r2SCAN+U+rVV10 predicts that VSnNaCl6 [P-31c] has an E_form of -1.47 eV atom⁻¹.
r²SCAN gives TaRh2Al3 [P4mm] (on the lattice of TaAg2Al3) a ⟨d_NN⟩ of 2.590 Å and a mean bond length between the Rh site and its 12 nearest neighbours of 2.689 Å.
r²SCAN predicts that ZnCu2SiTeSe3 [Cm] has a C44 of 41.7 GPa, a C55 of 41.0 GPa, a C66 of 19.3 GPa, a C15 of 0.2 GPa, a C25 of -0.7 GPa and a C35 of 0.3 GPa.
r2SCAN+rVV10 gives a-Zn-Sn-O (cation ratio Zn:Sn = 52:48) (remark: a learned potential made the glass; this method failed its lab check; its conductivities tend to be low) an Allen–Feldman κ at 100 K of 0.463 W/(m K), an Allen–Feldman κ at 150 K of 0.607 W/(m K), an Allen–Feldman κ at 200 K of 0.705 W/(m K), an Allen–Feldman κ at 250 K of 0.773 W/(m K), an Allen–Feldman κ at 400 K of 0.877 W/(m K) and an Allen–Feldman κ at 500 K of 0.908 W/(m K).
r²SCAN gives the (101) facet of AgMg2Sc2 [I4/mmm] (terminated by Mg over Sc) a work function Φ of 3.49 eV.
r²SCAN predicts that TcLi2NaO4 [I-42m] has an absolute value of the nuclear quadrupole coupling constant of lithium of 0.229 MHz, a frequency of the uppermost Li NQR line of 0.114 MHz, a principal component of the electric field gradient at the technetium site of 3.32 ×10²¹ V/m², a Tc-site field-gradient asymmetry parameter of 0.05, an absolute value of the nuclear quadrupole coupling constant of technetium of 10.3 MHz and a frequency of the uppermost Tc NQR line of 1.72 MHz.
r²SCAN predicts that AlSr2Si3 [Imm2] has a superconducting pairing gap of 0.20 meV, a relative spread of the superconducting gap of 47 %, a London penetration length of 62 nm, a coherence length in the superconducting state of 430 nm, a γ (with electron-phonon mass enhancement) of 7.5 mJ/(K² mol of formula units) and a N_↑(E_F) + N_↓(E_F) of 0.35 per eV per atom.
r2SCAN+U gives CrTbTeO6 [P-31c] a conduction-band density-of-states effective mass of 0.92 m₀, a CB effective density of states at 300 K of 2.2e+19 cm^-3, an E(next same-spin CB) − E(lowest CB) of 0.00 eV, an effective mass (holes) of 4.6 m₀, a hole density-of-states effective mass of 5.6 m₀ and a N_v at 300 K of 3.3e+20 cm^-3.
HISS predicts that the (11-20) facet of KAsF6 [R-3m] (3.7 Å thick) has a valence band maximum below the vacuum level of 12.02 eV.
r2SCAN+rVV10 predicts that AlGaTe3 [Cc] has a ρ_calc of 5.07 g/cm^3, a formation energy with respect to competing phases of 2 meV per atom and a cohesive energy of 3.31 eV atom⁻¹.
r2SCAN and r2SCAN+rVV10 gives Bi3AsTe6 [R3m] an ε_inf of 29.5, a real part of the refractive index of 5.43, an optical birefringence of 1.179, a sub-bandgap reflectance of 0.475, an α_el of 71.8 Å³ per formula unit and a highest LO frequency of the IR-active modes of 176 cm-1.
r²SCAN predicts that sodalite-type Al6Ca4O13 has a theoretical band gap E_g of 4.52 eV.
r²SCAN predicts that Mg4AgAu3 [R-3m] has an unscreened Drude plasma energy of 8.04 eV, a minimum unscreened ħω_p over polarizations of 7.75 eV, a lowest plasmon energy of 7.78 eV, a −Re(ε)/Im(ε) at a wavelength of 633 nm of 2.0, an α_s (opaque sample) of 15 % and a daylight transmittance of a 10 nm film of 24 %.
r²SCAN predicts that Zn2SiAs3 [Imm2] has an E_form of -0.21 eV atom⁻¹.
DFT-LDA predicts that Zn3PtSn8 [Pm-3m] has an average volume per atom of 23.0 Å³/atom.
HSE06 with spin–orbit coupling gives electrons in the conduction band of Y3LiSi2O8F2 [C2/c] a Seebeck coefficient α for a doping density of 1e+18/cm³ at 600 K of -547 μV K⁻¹, a Seebeck coefficient α for a doping density of 1e+19/cm³ at 600 K of -350 μV K⁻¹, a Seebeck coefficient α for a doping density of 1e+20/cm³ at 600 K of -167 μV K⁻¹ and a Seebeck coefficient α for a doping density of 1e+21/cm³ at 600 K of -52 μV K⁻¹.